Compound & Space group & Case & Functional & Remark & Result \\
\hline
GaPdYb & Pnma & - & r2SCAN & - & minimum palladium–gallium bond distance d$_{min}$ 2.59 Å; minimum ytterbium–palladium bond distance d$_{min}$ 2.93 Å \\
Mg4YAg & Pmma & (001) surface, 7.6 Å film & LDA & doubtful: it includes the strain energy of another functional's geometry & surface energy γ 1.2 J m⁻² \\
AlPd$_{3}$Pt$_{2}$ & Cmmm & - & r2SCAN & - & optical reflectivity R at 450 nm 61 %; optical reflectivity R at 550 nm 65 %; optical reflectivity R at 633 nm 68 %; optical reflectivity R at 650 nm 69 % \\
Na2ZrSe3 & C2/m & at 300 K & r2SCAN & - & median mean free path of heat-carrying phonons 15 nm; median heat-carrier speed 2.1 km/s; median τ of heat-carrying phonons 6.8 ps \\